{"compound": "AlKSiO₄", "space_group": "P31c", "method": "r2SCAN + spin-orbit coupling", "valence-band spin splitting [meV]": 0.00, "spin-splitting energy ΔE (CB) [meV]": 0.00}
{"compound": "Cu₂Ni₅Sb", "space_group": "I4/mmm", "method": "r2SCAN+rVV10", "mass density [g/cm^3]": 9.73, "energy relative to competing phases [meV per atom]": 35, "atomization energy per atom [eV/atom]": 4.48, "Fermi-level density of states [per eV per atom]": 0.63}
{"compound": "C₃₀H₂₄F₈N₄O₈", "space_group": "P1̄", "method": "r2SCAN+rVV10", "ΔE_hull [meV per atom]": 292, "atomization energy per atom [eV/atom]": 5.02, "mass density [g/cm^3]": 1.72}
{"compound": "InGa2As3", "space_group": "Cc", "system": "electrons", "method": "HSE06 + spin-orbit coupling", "maximum PF/τ at 600 K with a Seebeck coefficient of at least 100 μV/K in magnitude [×10¹⁰ W/(m K² s)]": 2.4}
{"compound": "NpLa₃O₄Cl₄", "space_group": "P4mm", "method": "r²SCAN", "atomic volume [A^3/atom]": 19}
{"compound": "Ga₃AuY₄", "space_group": "Pmm2", "method": "r²SCAN", "bulk modulus B [GPa]": 76}
{"compound": "CuPd₈Y₃", "space_group": "R3m", "method": "r²SCAN", "Y 4d PDOS at E_F (states/eV/Y atom)": 0.42, "Pd 4d PDOS at E_F (states/eV/Pd atom)": 0.40, "Cu 3d PDOS at E_F (states/eV/Cu atom)": 0.049}
{"compound": "La₃As₂Te", "space_group": "P3̄m1", "method": "r2SCAN+rVV10", "volume-normalized absorption cross section of a small nanosphere in water (400–700 nm) [μm²/μm³]": 7.9, "volume-normalized absorption cross section of a small nanosphere in water (700–1350 nm) [μm²/μm³]": 12}
{"compound": "WTa₂B₆", "space_group": "R3̄m", "method": "AM05", "ΔE_f [eV/atom]": -0.6}
{"compound": "LaCrSbO6", "space_group": "Cc", "system": "at 600 K", "method": "r2SCAN+U", "frequency below which phonons contribute 50% of κ_L [cm-1]": 60, "frequency below which phonons contribute 90% of κ_L [cm-1]": 222}
{"compound": "Zr2P2O", "space_group": "C2/m", "system": "-2% biaxial strain in the (100) plane", "method": "r²SCAN", "frequency of the lowest Γ-point optical mode (negative values denote imaginary frequencies) [cm-1]": 107.1}
{"compound": "Bi₂TiHf₂", "space_group": "Cmc2₁", "method": "r²SCAN", "electric field gradient V_zz at Ti [×10²¹ V/m²]": -4.73, "asymmetry parameter of the electric field gradient at Ti": 0.53, "absolute value of eQV_zz/h at the titanium nucleus [MHz]": 28.3, "highest pure quadrupole resonance frequency of titanium [MHz]": 5.88}
{"compound": "Ga₄CuPdSr₂", "space_group": "Amm2", "method": "r²SCAN", "Drude plasma frequency [eV]": 4.38, "root-mean-square Fermi velocity [×10⁵ m/s]": 6.17, "ρ·λ [×10⁻¹⁶ Ω m²]": 16.9, "minimum plasma frequency [eV]": 3.71, "largest principal plasma frequency [eV]": 4.93, "resistivity–mean free path product along the best axis [×10⁻¹⁶ Ω m²]": 14.0}
{"compound": "AlGa₄InN₆", "space_group": "P3", "system": "-1.5% uniaxial strain along [0001]", "method": "MVS", "median photon energy hν for optical transitions [eV]": 8.396}
{"compound": "C₁₀H₁₈N₂O₇Zn", "space_group": "P1̄", "method": "r2SCAN+rVV10", "shear modulus G [GPa]": 8.9, "Young modulus [GPa]": 23.9, "Poisson ratio (ν)": 0.34, "mass density [g/cm^3]": 1.73, "bulk modulus B [GPa]": 19.2, "universal elastic anisotropy index": 7.5}
{"compound": "NH4TlCl4", "space_group": "I41/a", "method": "r2SCAN+rVV10", "ΔE_f [eV/atom]": -0.8}
{"compound": "Bi₂Mg₄O", "space_group": "I4/mmm", "method": "SevenNet-0 (machine-learned potential)", "remark": "without LO-TO splitting", "highest Γ-point phonon frequency [cm-1]": 370}
{"compound": "3R-silver gallium oxide", "system": "+1.5% shear strain between [11-20] and [0001]", "method": "r²SCAN", "frequency of the lowest Γ-point optical mode (negative values denote imaginary frequencies) [cm-1]": 80.17}
{"compound": "yttrium(III) sulfide", "space_group": "Fddd", "system": "+2% biaxial strain in the (001) plane", "method": "CHGNet 0.3.0 (machine-learned potential)", "E_strain [meV per atom]": 3.929, "mean biaxial stress (tension positive) [GPa]": 1.161}
{"compound": "AlIrRuTi", "space_group": "F4̄3m", "system": "at 600 K", "method": "r²SCAN", "lattice thermal conductivity κ_L [W m-1 K-1]": 12, "lattice thermal conductivity without isotope scattering [W m-1 K-1]": 12, "κ_lat (grain size 100 nm) [W m-1 K-1]": 7.8, "phonon thermal diffusivity D_ph [mm²/s]": 4.0, "constant-volume heat capacity [MJ/(m³ K)]": 2.89, "anharmonic linewidth/frequency (heat-capacity-weighted, %)": 0.72}
{"compound": "RhNiTi₄", "space_group": "P4/mmm", "method": "r²SCAN", "bulk modulus B [GPa]": 162}
{"compound": "Al₂AuKTe₃Se", "space_group": "I4₁/acd", "method": "r²SCAN", "mass density [g/cm^3]": 4.73, "atomization energy per atom [eV/atom]": 3.29}
{"compound": "amorphous silicon calcium oxynitride (Ca/(Si+Ca) = 0.21, N/(N+O) = 0.32)", "method": "r2SCAN+rVV10", "remark": "a learned potential made the glass", "average BEC of Ca [e]": 2.40, "average BEC of N [e]": -2.15, "average BEC of O [e]": -1.85, "average BEC of Si [e]": 3.16}
{"compound": "rubidium tetraperoxomolybdate(VI)", "space_group": "P2₁/c", "method": "r2SCAN+rVV10", "computed energy band gap [eV]": 1.9}